Calculated properties

When AlLa₂CaO (space group P4/mmm, No. 123) is calculated with r2SCAN, the conventional cell volume is 122.9 Å³ and the number of formula units Z is 1.
We ran LDA on ordered InP₀.₄Sb₀.₆ (space group Imm2, No. 44) and found that its volume of the conventional unit cell (20 atoms) is 602.4 Å³.
When hexagonal BaZrSe3 (space group P63/mmc) is calculated with PET-OMat-S (machine-learned potential), the unit cell volume is 290.3 Å³, the number of formula units Z is 2 and the volume per atom is 29.03 Å³.
We ran r2SCAN on InCu₂La₃ (space group P4/mmm, No. 123) and found that its conventional cell volume (6 atoms) is 158.3 Å³.
When NbTiSi₄ (space group C2/m, No. 12) is calculated with PET-OMAD-S (machine-learned potential), the unit cell volume (Z = 4) is 342.7 Å³.
We ran PBE+D4 on AlB₃P₄ (space group Imm2, No. 44) and found that its unit cell volume (16 atoms) is 272.0 Å³.
When C₆H₆N₂OS₂ (space group P2₁, No. 4) is calculated with vdW-DF2, the conventional cell volume (34 atoms) is 403.9 Å³ and the volume per atom is 11.88 Å³.
We ran PBEsol on PdFe₆Mn (space group Pmm2, No. 25) and found that its unit cell volume (Z = 1) is 92.94 Å³ and its volume per atom is 11.62 Å³.
When Bi₃Ca₅ (space group P6₃/mcm, No. 193) is calculated with r2SCAN+rVV10, the cell volume (16 atoms) is 512.6 Å³.
When CdBiNa₃O₅ (space group P1̄, No. 2) is calculated with r2SCAN, the unit cell volume is 259.2 Å³ and the number of formula units Z is 2.
When 2H delafossite silver cobaltite is calculated with PET-MAD-S 1.6 (machine-learned potential), the unit cell volume is 86.71 Å³ and the number of formula units Z is 2.
We ran r2SCAN+D3(BJ)-ATM on Sn₃CaO₄ (space group P6̄2c, No. 190) and found that its cell volume V is 270.5 Å³, its number of atoms in the cell is 16 and its volume per atom is 16.91 Å³.